Calculated properties

monoclinic MnSSe in P2/m was studied in rev-vdW-DF2, where its unit cell volume (Z = 2) equals 110.9 Å³. BaCuSeF in P4/nmm was studied in rev-vdW-DF2, where its unit cell volume (Z = 2) equals 162.2 Å³. tetragonal iron in I4/mmm was studied in PBE+rVV10L, where its unit cell volume equals 21.29 Å³ and its number of atoms in the cell equals 2. cubic Sc<sub>3</sub>GeC in Pm-3m was studied in DFT-PBEsol, where its unit cell volume equals 84.95 Å³, its number of atoms in the cell equals 5 and its volume per atom equals 16.99 Å³. Within r²SCAN+U, MnTi2O5 in Cmcm is found to have a unit cell volume of 379.2 Å³ and a number of atoms in the cell of 32. orthorhombic manganese cobalt iridium silicide (Mn<sub>2</sub>CoIrSi<sub>2</sub>) in Pmn2<sub>1</sub> was studied in DFT-r2SCAN, where its unit cell volume (Z = 2) equals 158.3 Å³. Within DFT-PBEsol, Cd in I4/mmm is found to have a unit cell volume of 42.76 Å³ and a number of atoms in the cell of 2. Within DFT-r2SCAN, orthorhombic GaCu<sub>2</sub>BSe<sub>4</sub> in Ama2 is found to have a unit cell volume (Z = 4) of 621.4 Å³. Within DFT-r2SCAN, orthorhombic Ga<sub>3</sub>InAsPSb<sub>2</sub> in I2<sub>1</sub>2<sub>1</sub>2<sub>1</sub> is found to have a unit cell volume of 847.1 Å³, a number of atoms in the cell of 32 and a volume per atom of 26.47 Å³. hexagonal titanium aluminum carbide (Ti<sub>2</sub>AlC) in P6<sub>3</sub>/mmc was studied in DFT-r2SCAN, where its unit cell volume equals 222.2 Å³ and its number of atoms in the cell equals 16. Within DFT-PBE, CaMg3S4 in Pm-3m is found to have a unit cell volume of 155.4 Å³ and a number of formula units Z of 1. cubic lithium tetrachlorozincate in Fd-3m was studied in DFT-r2SCAN, where its unit cell volume equals 1098 Å³ and its number of formula units Z equals 8. rhombohedral In<sub>5</sub>N<sub>2</sub>As<sub>2</sub>Sb in R3m was studied in vdW-DF-cx, where its unit cell volume (hexagonal axes) equals 734.4 Å³, its number of atoms in the cell equals 30 and its volume per atom equals 24.48 Å³. Within rigid-ion Morse (force field), thortveitite (scandium disilicate) is found to have a unit cell volume (Z = 2) of 256.5 Å³. Within r²SCAN+D4, rhombohedral Al<sub>4</sub>P<sub>2</sub>AsSb in R3m is found to have a unit cell volume (hexagonal axes, 24 atoms) of 550.7 Å³. Within DFT-r2SCAN, YPt5P in P4/mmm is found to have a unit cell volume of 114.9 Å³ and a number of atoms in the cell of 7.